[MACE-MPA-0 (machine-learned potential)] trigonal SrGaSnH in P3m1, +1.6% biaxial strain in the (0001) plane, other dimensions held: lowest optical phonon at the zone centre (negative if imaginary) = 91.49 cm⁻¹
[DFT (r2SCAN)] rock-salt ScN in Fm-3m, +0.75% biaxial strain in the (001) plane: lowest optical phonon at the zone centre (negative if imaginary) = 276.1 cm⁻¹
[DFT (PBEsol)] trigonal CaGaSiH in P3m1: lowest optical phonon at the zone centre (negative if imaginary) = 161.0 cm⁻¹
[DFT (PBEsol)] rock-salt MgO, +2% biaxial strain in the (110) plane: lowest optical phonon at the zone centre (negative if imaginary) = 332.9 cm⁻¹
[PET-OMat-S (machine-learned potential)] CoPtCuAl3 in P4mm: lowest optical phonon at the zone centre (negative if imaginary) = 79.83 cm⁻¹
[DFT-LDA] tetragonal Ta3Mo in P4/mmm, -2.25% biaxial strain in the (001) plane: lowest optical phonon at the zone centre (negative if imaginary) = 134.0 cm⁻¹
[DFT (PBEsol)] rhombohedral NaNGeO in R3m: lowest optical phonon at the zone centre (negative if imaginary) = 50.19 cm⁻¹
[PET-OMAD-S (machine-learned potential)] hexagonal W2AlN in P63/mmc: lowest optical phonon at the zone centre (negative if imaginary) = 38.13 cm⁻¹